With r2SCAN, we obtain for Ti₅Ir₄In (space group P4/mmm) a plasma frequency ωp of 3.54 eV, a Fermi velocity vF (rms) of 3.71 ×10⁵ m/s, a ρ0 × λ of 16.2 ×10⁻¹⁶ Ω m², a lowest Drude plasma frequency of 2.48 eV, a Drude plasma energy (maximum over directions) of 3.97 eV and a ρ × λ (best axis) of 13.1 ×10⁻¹⁶ Ω m². With PBEsol, we obtain for Be₄Se₃O (space group P4̄3m) (uniaxial strain ε = +2% along [110]) a static εr of 10.0. Calculations on PtAlSn (space group F4̄3m) with r2SCAN yield a formation energy per atom of -0.71 eV atom⁻¹. With r2SCAN+rVV10 with HSE06 band edges, we obtain for tetragonal Zr₂Ni (110) on top of cubic Si (100) (remark: this method failed a lab check: a barrier's change between two metals on one substrate) an n-SBH of 0.39 eV and a p-SBH of 0.73 eV.